DFT results

CeAm2O6 (P-3m1)
functional: DFT-r2SCAN
site moments (Ce): 0.07 μB
site moments (Am): 4.85 μB

ordered Hf0.8Zr0.2Co (No. 123)
functional: DFT-r2SCAN
site moments (Zr): -0.19 μB

SrIr2Zn (R-3m)
functional: DFT-r2SCAN
site moments (Ir): 0.09 μB

LiGdCu2F8 (I222)
functional: DFT-r2SCAN
site moments (Gd): 6.86 μB
site moments (Cu): -0.78 μB

AlRhVHf (No. 216)
functional: DFT-r2SCAN
site moments (Hf): 0.12 μB
site moments (V): 2.40 μB
site moments (Rh): 0.03 μB

Pt4Pd (No. 71)
functional: DFT-r2SCAN
site moments (Pd): 0.22 μB

PuCaGe2O7 (No. 5)
functional: DFT-r2SCAN
site moments (Pu): 3.53 μB

EuV2O6(IO3) (Pbcm)
functional: DFT-r2SCAN
site moments (Eu): 5.97 μB

RhFeNa4O6 (No. 5)
functional: r2SCAN+U
site moments (Fe): 3.94 μB
site moments (Rh): -0.88 μB

Sn2PuTlCl8 (No. 2)
functional: r2SCAN+U
site moments (Pu): 4.72 μB

Rb4PtO4 (I4/m)
functional: DFT-r2SCAN
site moments (Pt): 0.65 μB
site moments (O): 0.26 μB

NH4ReCl6 (No. 15)
functional: r2SCAN+rVV10
site moments (Re): 1.24 μB

PuPbK2Cl8 (No. 10)
functional: r2SCAN+U
site moments (Pu): 3.86 μB

Cu2CoTi3P6O24 (No. 1)
functional: r2SCAN+U
site moments (Co): 2.76 μB

VHg3Te2F6 (No. 12)
functional: r2SCAN+U
site moments (V): 0.79 μB

Ni4Ag3YO12 (No. 204)
functional: r2SCAN+U
site moments (Ni): 1.17 μB
site moments (O): -0.07 μB